{"compound": "LaNdO3", "space_group": "P3m1, #156", "method": "MACE-MPA-0 (machine-learned potential)", "unit cell volume [Å³]": 80.36, "number of formula units Z": 1, "volume per atom [Å³]": 16.07}
{"compound": "Sn5SSe2Te2", "space_group": "R3m, #160", "method": "PET-OMAD-S (machine-learned potential)", "cell volume (hexagonal axes, 30 atoms) [Å³]": 824.1}
{"compound": "Cd5ZnS3Te3", "space_group": "Cm, #8", "method": "GGA-PBEsol", "volume of the unit cell [Å³]": 667.9, "number of atoms in the cell": 24, "volume per atom [Å³]": 27.83}
{"compound": "PdAl", "space_group": "P213, #198", "method": "HSE12s", "conventional cell volume [Å³]": 114.5, "number of formula units Z": 4}
{"compound": "Ir3Cu", "space_group": "Pm-3m, #221", "method": "r²SCAN", "volume of the unit cell [Å³]": 54.92, "number of formula units Z": 1}
{"compound": "Ti2Pd3", "space_group": "Cmcm", "method": "GGA-PBEsol", "unit-cell volume (20 atoms) [Å³]": 301.0}
{"compound": "zirconium monosilicide", "space_group": "Fm-3m, #225", "method": "SevenNet-l3i5 (machine-learned potential)", "unit cell volume [Å³]": 159.1, "number of formula units Z": 4}
{"compound": "NiSn", "space_group": "P63/mmc, #194", "method": "GGA-PBEsol", "cell volume V (Z = 2) [Å³]": 67.04}
{"compound": "GeC2O6", "space_group": "C222, #21", "method": "MACE-MPA-0+D3(BJ) (machine-learned potential)", "unit cell volume [Å³]": 191.5, "number of atoms in the cell": 18, "volume per atom [Å³]": 10.64}
{"compound": "LuHf7NiRh4Ir3Bi8", "space_group": "R3m, #160", "method": "r2SCAN+rVV10", "volume of the conventional unit cell (hexagonal axes) [Å³]": 1547, "number of atoms in the cell": 72}
{"compound": "Cd3ZnSeTe3", "space_group": "Pmm2", "method": "GGA-PBEsol", "cell volume [Å³]": 247.8, "number of formula units Z": 1}
{"compound": "La2Pd5Pt7Sb2", "space_group": "Fmm2, #42", "method": "r²SCAN", "volume of the unit cell [Å³]": 1124, "number of atoms in the cell": 64}